Simulation summary

rubidium ruthenium oxide (Rb4RuO4) (space group C2/m) (+1.12% shear strain between [100] and [010]) was studied in HSE06, where its lowest zone-center optical phonon frequency (negative if imaginary) equals 71.31 cm^-1.

Within r²SCAN+rVV10, Rb3Na2TlBi2 intermetallic (space group P3m1) is found to have a mn* parallel to the (001) plane of 0.61 m_0 and an effective electron mass in the c direction of 0.51 m_0.